Calculations on orthorhombic CaPdTe (space group Pnma) with DFT-PBE yield a unit-cell volume of 281.0 Å³ and a number of formula units Z of 4.